Calculated properties

crystal & symmetry & functional & result \\
\hline
YSc$_3$Fe$_8$ & R3m & r²SCAN & Y 4d partial density of states at the Fermi level per eV per Y atom 0.56; Sc 3d partial density of states at the Fermi level per eV per Sc atom 0.78; Fe 3d partial density of states at the Fermi level per eV per Fe atom 0.65 \\
Ca$_2$MgPt$_3$Ga$_4$ & P$\bar{4}$m2 & r²SCAN & Ca 3d partial density of states at the Fermi level per eV per Ca atom 0.42; Pt 5d partial density of states at the Fermi level per eV per Pt atom 0.29; Ga 4s partial density of states at the Fermi level per eV per Ga atom 0.052; Ga 4p partial density of states at the Fermi level per eV per Ga atom 0.60 \\
La$_7$Pt$_5$Ag & Cmcm & r²SCAN & La 5d partial density of states at the Fermi level per eV per La atom 0.78; La 4f partial density of states at the Fermi level per eV per La atom 0.092; Pt 5d partial density of states at the Fermi level per eV per Pt atom 0.064; Ag 4d partial density of states at the Fermi level per eV per Ag atom 0.032 \\
ZnGaSb$_2$ & I$\bar{4}$2d & r2SCAN+rVV10 & Zn 3d partial density of states at the Fermi level per eV per Zn atom 0.036; Ga 4s partial density of states at the Fermi level per eV per Ga atom 0.015; Ga 4p partial density of states at the Fermi level per eV per Ga atom 0.18; Sb 5s partial density of states at the Fermi level per eV per Sb atom 0.015; Sb 5p partial density of states at the Fermi level per eV per Sb atom 0.87 \\